{"compound": "Gd2V2O7", "space_group": "C2", "method": "r2SCAN+U", "average Bader charge of Gd [e]": 2.20, "average Bader charge of V [e]": 2.15, "average Bader charge of O [e]": -1.24}
{"compound": "Ca3ZnAl3", "space_group": "C2/m", "method": "r²SCAN", "average Bader charge of Ca [e]": 1.33, "average Bader charge of Zn [e]": -1.24, "average Bader charge of Al [e]": -0.91}
{"compound": "BaCr2Se4", "space_group": "Pmmn", "method": "r2SCAN+rVV10", "average Bader charge of Ba [e]": 1.46, "average Bader charge of Cr [e]": 1.28, "average Bader charge of Se [e]": -1.00}
{"compound": "Pd5AgAu6", "space_group": "Cmmm", "method": "r²SCAN", "average Bader charge of Pd [e]": 0.06, "average Bader charge of Ag [e]": 0.27, "average Bader charge of Au [e]": -0.09}
{"compound": "YAuGa2", "space_group": "Cmcm", "method": "r²SCAN", "average Bader charge of Y [e]": 1.67, "average Bader charge of Au [e]": -1.37, "average Bader charge of Ga [e]": -0.15}
{"compound": "Na2SrNpTe4", "space_group": "P2/m", "method": "r2SCAN+rVV10", "average Bader charge of Na [e]": 0.86, "average Bader charge of Sr [e]": 1.45, "average Bader charge of Np [e]": 1.74, "average Bader charge of Te [e]": -1.23}
{"compound": "La6Ge3SeS2", "space_group": "C2/m", "method": "r2SCAN+rVV10", "average Bader charge of La [e]": 1.61, "average Bader charge of Ge [e]": -1.80, "average Bader charge of Se [e]": -1.37, "average Bader charge of S [e]": -1.43}
{"compound": "Na2HfTe2S", "space_group": "C2/m", "method": "r2SCAN+rVV10", "average Bader charge of Na [e]": 0.85, "average Bader charge of Hf [e]": 2.04, "average Bader charge of Te [e]": -1.21, "average Bader charge of S [e]": -1.32}
{"compound": "La3Rh3Sn", "space_group": "Cmcm", "method": "r²SCAN", "average Bader charge of La [e]": 1.31, "average Bader charge of Rh [e]": -1.19, "average Bader charge of Sn [e]": -0.38}
{"compound": "C18H14N2S4", "space_group": "P2_1/c", "method": "r2SCAN+rVV10", "average Bader charge of C [e]": 0.06, "average Bader charge of H [e]": 0.05, "average Bader charge of N [e]": -1.34, "average Bader charge of S [e]": 0.25}
{"compound": "lanthanum sulfate", "space_group": "C2/c", "method": "r²SCAN", "average Bader charge of La [e]": 2.37, "average Bader charge of S [e]": 4.11, "average Bader charge of O [e]": -1.42}
{"compound": "LaMg8Al4", "space_group": "I4/mmm", "method": "r²SCAN", "average Bader charge of La [e]": 1.09, "average Bader charge of Al [e]": -2.52}